DFT results

r²SCAN+DMFT at 600 K with a fixed double counting predicts that Co₂Ge [Pnma] has a DMFT magnetic-ion character of the band-edge states (lesser of the two edge values, 0 if there is no gap or a broad band defines it) of 0.00 % and an electronic heat capacity coefficient by DMFT of 17.4 mJ/(mol K²).